crystal, space group, system, experimental value, theory, remark, result
HfTi3C2Sb2, "P3m1, No. 156", -, -, DFT (r2SCAN), -, absorption of a small sphere in water (400 to 700 nm) 17 μm²/μm³; absorption of a small sphere in water (700 to 1350 nm) 5.5 μm²/μm³
palladium, "I4/mmm, No. 139", -, "Pd (Fm-3m): band gap 0 eV (a metal, no gap)", hybrid DFT (HSE06), -, theoretical band gap 0.0 eV
zinc gallium selenide, "P-42m, No. 111", -, -, r2SCAN shifted to the HSE06 gap, -, theoretical onset above band gap 0.07 eV; onset of direct absorption at 10 per μm 3.24 eV; direct absorption at 589 nm 0.00 per μm; efficiency of an ideal solar cell 0.5 μm thick by direct absorption 16.9 %
Cr2GeTe6, P-31m, -, -, r2SCAN+rVV10, -, mean Bader charge (Cr) 0.94 e; mean Bader charge (Ge) 0.33 e; mean Bader charge (Te) -0.37 e
La2CoPtO6, "R-3, No. 148", -, -, r2SCAN+U, -, bulk over shear modulus 3.01; longitudinal sound speed 5.45 km/s; transverse sound speed 2.61 km/s; mean sound speed 2.94 km/s; Debye temperature 377 K; minimum lattice thermal conductivity 1.1 W/(m K)
Sr2YCu2AlO7, "Ima2, No. 46", -, -, r2SCAN+U, -, field gradient Vzz (Cu) -10.3 ×10²¹ V/m²; field gradient's asymmetry (Cu) 0.06; quadrupole coupling size (Cu) 54.6 MHz; highest NQR line (Cu) 27.3 MHz; field gradient Vzz (Al) -3.02 ×10²¹ V/m²; field gradient's asymmetry (Al) 0.18
Rb2(OH)Br, "P2_1/m, No. 11", -, -, r2SCAN + SOC, -, valence spin splitting 0.00 meV; valence spin splitting coefficient α 0.00 eV Å; conduction spin splitting 0.00 meV; conduction spin splitting coefficient α 0.00 eV Å
Sr2InGaS5, "Cmc2_1, No. 36", conduction electrons, -, HSE06 + SOC, -, Seebeck coefficient at 600 K (doping 1e+18 per cm³) -556 μV/K; Seebeck coefficient at 600 K (doping 1e+19 per cm³) -360 μV/K; Seebeck coefficient at 600 K (doping 1e+20 per cm³) -181 μV/K; Seebeck coefficient at 600 K (doping 1e+21 per cm³) -64 μV/K
Ra3MnTa2O9, "P-3m1, No. 164", -, -, r2SCAN + SOC, -, magnetic anisotropy constant 0.0021 MJ/m³; magnetic anisotropy energy 0.0029 meV per magnetic atom
NpPu2F11, "Ibam, No. 72", -, -, r2SCAN+U, -, "sizes of spin moments (with spin-orbit coupling, Np) 2.54 μB; sizes of spin moments (with spin-orbit coupling, Pu) 3.77 μB; net spin moment (with spin-orbit coupling) 11.54 μB per formula unit"
Sc3GaC, "Pm-3m, No. 221", -, -, HSE06 + SOC, -, undoped carriers of each sign (300 K) 8.1e+19 per cm³; undoped carriers of each sign (600 K) 1.2e+20 per cm³; undoped carriers of each sign (900 K) 1.9e+20 per cm³
Y2(CO3)3, I213, -, -, DFT (r2SCAN), -, largest Pockels coefficient 0.54 pm/V; largest n3r 2.35 pm/V; largest n3r over the permittivity along the field 0.32 pm/V; refractive index 1.629
AgMn2InTe4, I-42m, -, -, DD-RSH-CAM, -, theoretical smallest direct gap 2.143 eV; largest spin moment on one atom 4.724 μB
BaBAsO5, "P3_121, No. 152", at a temperature of 300 K, -, DFT (r2SCAN), -, cubic forces at classical thermal displacements percent of harmonic 14
TlAsP2Se6, P21, -, -, r2SCAN+rVV10, -, energy of formation -0.2 eV per atom
Ba2AgAu, "P2_1/m, No. 11", -, -, DFT (r2SCAN), -, elastic constant (C44) 14.8 GPa; elastic constant (C55) 12.8 GPa; elastic constant (C66) 14.7 GPa; elastic constant (C15) -1.1 GPa; elastic constant (C25) 0.6 GPa; elastic constant (C35) 1.4 GPa
NiPdZnAl, "P4mm, No. 99", -, -, DFT (r2SCAN), "metallic, and in good metals electrons carry most of the heat", bulk over shear modulus 3.25; longitudinal sound speed 5.33 km/s; transverse sound speed 2.49 km/s; mean sound speed 2.80 km/s; Debye temperature 356 K; minimum lattice thermal conductivity 1.0 W/(m K)
cubic Sc2O3, Ia-3, F on O's site next to Mg on Sc's site, -, hybrid DFT (HSE06), a level of F_O–Mg_Sc(-2) may be missing, binding energy (positive if they attract) (Fermi level at the conduction band's bottom) -0.04 eV
Y3ScO, Pm-3m, -, -, hybrid DFT (HSE06), -, density of states within about 0.4 eV of the Fermi level 0.999 states/eV per atom
Ge5Se4S, C2/m, -, -, DFT (r2SCAN), -, "band centre from the Fermi level (filled shells, S 3p) -4.19 eV"
VSbO5, "C2/c, No. 15", -, -, DFT (r2SCAN), without LO-TO splitting, top optical phonon 960 cm⁻¹
K4HfTe4, P42/nmc, -, -, r2SCAN+rVV10, -, energy above hull 0.0 meV/atom; cohesive energy 3.47 eV/atom; density 3.80 g/cm³; formation energy with spin-orbit coupling -1.196 eV/atom
Cr5B3, I4/mcm, -, -, r2SCANh, -, net moment 0.4 μB per atom
Sc4Cu2AgGa, "R-3m, No. 166", -, -, DFT (r2SCAN), -, interband ε2 (0.5 eV) 36; interband ε2 (0.75 eV) 14; interband ε2 (1 eV) 9.9; interband ε2 (1.25 eV) 10; interband ε2 (1.5 eV) 11; interband ε2 (2 eV) 11
Co2Si (101) on top of SrCuAs (11-20), -, -, -, r2SCAN+rVV10, this method failed a lab check: work of separation, work of separation 2.30 J/m²
Cs8Ga11Cl, "R-3c, No. 167", -, -, r2SCAN + SOC, -, valence spin splitting 0.00 meV; valence spin splitting coefficient α 0.00 eV Å; conduction spin splitting 0.00 meV; conduction spin splitting coefficient α 0.00 eV Å
Re4Al11, P-1, -, -, DFT (r2SCAN), -, mean interband ε2 from 800 to 2500 nm 5.4
LiCuSi, "Pnma, No. 62", "wavelength: 532, thickness: 10", -, "PBEsol, from the optical spectrum", -, plasma energy of the free electrons 5.15 eV
Nb10Si7, "P-31m, No. 162", "(10-11) slab, terminated by Nb over Si", -, DFT (r2SCAN), -, outer atoms move out from slab middle (Nb) -0.33 Å
Ca2Pt3CuAl4, "P-4m2, No. 115", -, -, DFT (r2SCAN), -, theoretical band gap with spin-orbit coupling 0.00 eV
SrAl2SiS6, "C2/c, No. 15", "(131) slab, terminated by S over Sr, from the bulk band edges", -, hybrid DFT (HSE06), -, surface ionization energy 7.5 eV
Zr2Mn2Ge2C, "I4/mmm, No. 139", -, -, DFT (r2SCAN), -, log moment slope with log volume 1.32; hydrostatic bulk modulus 116 GPa